Simulation summary

We ran r2SCAN on Zr<sub>2</sub>CoZn<sub>16</sub> (R3m) and found that its energy above hull is 39 meV/atom, its cohesive energy is 2.26 eV/atom, its states at Fermi level is 0.23 per eV per atom, its unenhanced Sommerfeld coefficient is 10.1 mJ/(mol K²) and its density is 7.74 g/cm³.

We ran r²SCAN+rVV10 on Ba<sub>3</sub>SnO (Imma) and found that its energy above hull is 0.0 meV/atom, its cohesive energy is 4.27 eV/atom, its states at Fermi level is 0.02 per eV per atom, its unenhanced Sommerfeld coefficient is 0.25 mJ/(mol K²), its density is 5.65 g/cm³ and its formation energy with spin-orbit coupling is -1.677 eV/atom.

We ran r2SCAN on MnFeRuAl (F-43m) and found that its energy above hull is 136 meV/atom, its cohesive energy is 4.71 eV/atom, its states at Fermi level is 0.67 per eV per atom, its unenhanced Sommerfeld coefficient is 6.32 mJ/(mol K²) and its density is 7.71 g/cm³.

When Y<sub>2</sub>FeCo<sub>3</sub> (P6<sub>3</sub>/mmc) is calculated with r2SCAN, the energy above hull is 83 meV/atom, the cohesive energy is 4.58 eV/atom, the states at Fermi level is 0.84 per eV per atom, the unenhanced Sommerfeld coefficient is 11.82 mJ/(mol K²) and the density is 7.13 g/cm³.

We ran r2SCAN on Mn3Co2RuAs3 (Amm2) and found that its energy above hull is 46 meV/atom, its cohesive energy is 4.09 eV/atom, its states at Fermi level is 0.48 per eV per atom, its unenhanced Sommerfeld coefficient is 10.17 mJ/(mol K²) and its density is 8.19 g/cm³.

When Mg4CrPd15 (P4/mmm) is calculated with r2SCAN, the energy above hull is 6 meV/atom, the cohesive energy is 3.99 eV/atom, the states at Fermi level is 0.94 per eV per atom, the unenhanced Sommerfeld coefficient is 44.4 mJ/(mol K²) and the density is 9.59 g/cm³.

When Ga<sub>6</sub>Al<sub>5</sub> (C2/m) is calculated with r2SCAN, the energy above hull is 100 meV/atom, the cohesive energy is 3.08 eV/atom, the states at Fermi level is 0.36 per eV per atom, the unenhanced Sommerfeld coefficient is 9.2 mJ/(mol K²) and the density is 4.76 g/cm³.

We ran r2SCAN on Mo<sub>2</sub>Ga (I4/mmm) and found that its energy above hull is 102 meV/atom, its cohesive energy is 4.78 eV/atom, its states at Fermi level is 0.84 per eV per atom, its unenhanced Sommerfeld coefficient is 5.91 mJ/(mol K²) and its density is 9.48 g/cm³.

We ran r2SCAN on Sr3Ag7Al2 (R-3m) and found that its energy above hull is 74 meV/atom, its cohesive energy is 2.93 eV/atom, its states at Fermi level is 0.47 per eV per atom, its unenhanced Sommerfeld coefficient is 13.3 mJ/(mol K²) and its density is 6.66 g/cm³.

When Rh<sub>2</sub>Cu (C2/m) is calculated with r2SCAN, the energy above hull is 70 meV/atom, the cohesive energy is 4.86 eV/atom, the states at Fermi level is 1.08 per eV per atom, the unenhanced Sommerfeld coefficient is 7.65 mJ/(mol K²) and the density is 11.32 g/cm³.

When Ba<sub>2</sub>CaYSe<sub>4</sub> (P2/m) is calculated with r²SCAN+rVV10, the energy above hull is 24 meV/atom, the cohesive energy is 5.00 eV/atom, the states at Fermi level is 0.25 per eV per atom, the unenhanced Sommerfeld coefficient is 4.64 mJ/(mol K²) and the density is 5.07 g/cm³.

We ran r2SCAN on Mg<sub>2</sub>Au (P-62m) and found that its energy above hull is 14 meV/atom, its cohesive energy is 2.78 eV/atom, its states at Fermi level is 0.27 per eV per atom, its unenhanced Sommerfeld coefficient is 1.89 mJ/(mol K²), its density is 6.94 g/cm³ and its formation energy with spin-orbit coupling is -0.514 eV/atom.

We ran r2SCAN on Mo<sub>4</sub>SiB (P4/mcc) and found that its energy above hull is 92 meV/atom, its cohesive energy is 5.87 eV/atom, its states at Fermi level is 0.68 per eV per atom, its unenhanced Sommerfeld coefficient is 9.66 mJ/(mol K²) and its density is 8.82 g/cm³.

We ran r2SCAN on MgAg<sub>2</sub>In<sub>2</sub> (P-3m1) and found that its energy above hull is 1 meV/atom, its cohesive energy is 2.58 eV/atom, its states at Fermi level is 0.20 per eV per atom, its unenhanced Sommerfeld coefficient is 2.30 mJ/(mol K²) and its density is 7.33 g/cm³.

We ran r2SCAN on ordered Ba<sub>0.5</sub>Ca<sub>0.5</sub>AgZn (P-3m1) and found that its energy above hull is 32 meV/atom, its cohesive energy is 2.41 eV/atom, its states at Fermi level is 0.60 per eV per atom, its unenhanced Sommerfeld coefficient is 4.26 mJ/(mol K²) and its density is 5.69 g/cm³.

When SrZnGa<sub>2</sub>Al (I-4m2) is calculated with r2SCAN, the energy above hull is 0.0 meV/atom, the cohesive energy is 2.95 eV/atom, the states at Fermi level is 0.23 per eV per atom, the unenhanced Sommerfeld coefficient is 2.75 mJ/(mol K²) and the density is 5.20 g/cm³.

We ran r2SCAN on Ca2AgAl2 (C2/m) and found that its energy above hull is 62 meV/atom, its cohesive energy is 3.12 eV/atom, its states at Fermi level is 0.61 per eV per atom, its unenhanced Sommerfeld coefficient is 7.25 mJ/(mol K²) and its density is 3.25 g/cm³.

We ran r2SCAN on ScZr<sub>6</sub>In (P-6m2) and found that its energy above hull is 49 meV/atom, its cohesive energy is 5.19 eV/atom, its states at Fermi level is 0.49 per eV per atom, its unenhanced Sommerfeld coefficient is 9.12 mJ/(mol K²) and its density is 6.37 g/cm³.

We ran r2SCAN on Ca<sub>2</sub>AuZn<sub>2</sub>As<sub>3</sub> (P6<sub>3</sub>/mmc) and found that its energy above hull is 23 meV/atom, its cohesive energy is 3.25 eV/atom, its states at Fermi level is 0.03 per eV per atom, its unenhanced Sommerfeld coefficient is 0.56 mJ/(mol K²), its density is 6.05 g/cm³ and its formation energy with spin-orbit coupling is -0.858 eV/atom.

We ran r²SCAN+rVV10 on Yb<sub>2</sub>CdSb<sub>2</sub> (Cmc2<sub>1</sub>) and found that its energy above hull is 16 meV/atom, its cohesive energy is 3.20 eV/atom, its states at Fermi level is 0.25 per eV per atom, its unenhanced Sommerfeld coefficient is 2.95 mJ/(mol K²), its density is 8.41 g/cm³ and its formation energy with spin-orbit coupling is -0.897 eV/atom.

We ran r²SCAN+U on ZnCoIrO<sub>6</sub> (P-31c) and found that its energy above hull is 133 meV/atom, its states at Fermi level is 0.40 per eV per atom, its unenhanced Sommerfeld coefficient is 8.46 mJ/(mol K²), its density is 7.50 g/cm³ and its formation energy with spin-orbit coupling is -0.997 eV/atom.

When Mg<sub>2</sub>CoZn (Imm2) is calculated with r2SCAN, the energy above hull is 95 meV/atom, the cohesive energy is 2.38 eV/atom, the states at Fermi level is 0.30 per eV per atom, the unenhanced Sommerfeld coefficient is 2.80 mJ/(mol K²) and the density is 4.48 g/cm³.

When YAu<sub>3</sub> (P6<sub>3</sub>/mmc) is calculated with r2SCAN, the energy above hull is 36 meV/atom, the cohesive energy is 4.32 eV/atom, the states at Fermi level is 0.36 per eV per atom, the unenhanced Sommerfeld coefficient is 3.44 mJ/(mol K²), the density is 14.07 g/cm³ and the formation energy with spin-orbit coupling is -0.725 eV/atom.

When MnAuInTe3 (Pnma) is calculated with r²SCAN+rVV10, the energy above hull is 65 meV/atom, the cohesive energy is 3.22 eV/atom, the states at Fermi level is 0.28 per eV per atom, the unenhanced Sommerfeld coefficient is 3.90 mJ/(mol K²), the density is 7.68 g/cm³ and the formation energy with spin-orbit coupling is -0.313 eV/atom.

We ran r2SCAN on Sr<sub>2</sub>MgAl<sub>2</sub> (Immm) and found that its energy above hull is 78 meV/atom, its cohesive energy is 2.65 eV/atom, its states at Fermi level is 0.56 per eV per atom, its unenhanced Sommerfeld coefficient is 6.55 mJ/(mol K²) and its density is 2.78 g/cm³.

When RhPt<sub>3</sub>Al<sub>4</sub> (R3) is calculated with r2SCAN, the energy above hull is 52 meV/atom, the cohesive energy is 5.68 eV/atom, the states at Fermi level is 0.46 per eV per atom, the unenhanced Sommerfeld coefficient is 8.72 mJ/(mol K²), the density is 11.53 g/cm³ and the formation energy with spin-orbit coupling is -1.050 eV/atom.

We ran r2SCAN on SrAu6Ge2 (P4/mmm) and found that its energy above hull is 37 meV/atom, its cohesive energy is 3.63 eV/atom, its states at Fermi level is 0.28 per eV per atom, its unenhanced Sommerfeld coefficient is 5.85 mJ/(mol K²), its density is 13.18 g/cm³ and its formation energy with spin-orbit coupling is -0.282 eV/atom.

When Ca<sub>3</sub>Cu<sub>2</sub>Zn<sub>2</sub>Sb<sub>4</sub> (P-3m1) is calculated with r2SCAN, the energy above hull is 0.0 meV/atom, the cohesive energy is 3.16 eV/atom, the states at Fermi level is 0.014 per eV per atom, the unenhanced Sommerfeld coefficient is 0.3 mJ/(mol K²), the density is 5.37 g/cm³ and the formation energy with spin-orbit coupling is -0.690 eV/atom.

We ran r2SCAN on Y4Pd2Zn (R-3m) and found that its energy above hull is 73 meV/atom, its cohesive energy is 4.31 eV/atom, its states at Fermi level is 0.61 per eV per atom, its unenhanced Sommerfeld coefficient is 10.08 mJ/(mol K²) and its density is 6.19 g/cm³.

When Rh3Sn (I4/mmm) is calculated with r2SCAN, the energy above hull is 21 meV/atom, the cohesive energy is 5.16 eV/atom, the states at Fermi level is 0.89 per eV per atom, the unenhanced Sommerfeld coefficient is 8.36 mJ/(mol K²), the density is 11.73 g/cm³ and the formation energy with spin-orbit coupling is -0.266 eV/atom.

When BiO<sub>2</sub> (dibismuth tetroxide) (I4<sub>1</sub>/amd) is calculated with r2SCAN, the energy above hull is 124 meV/atom, the cohesive energy is 3.63 eV/atom, the states at Fermi level is 0.23 per eV per atom, the unenhanced Sommerfeld coefficient is 0.64 ×10⁻⁴ k_B/K per atom, the density is 7.63 g/cm³ and the formation energy with spin-orbit coupling is -0.813 eV/atom.

We ran r2SCAN on TiV4Ru5 (P4/mmm) and found that its energy above hull is 27 meV/atom, its cohesive energy is 5.89 eV/atom, its states at Fermi level is 0.90 per eV per atom, its unenhanced Sommerfeld coefficient is 21.1 mJ/(mol K²) and its density is 9.22 g/cm³.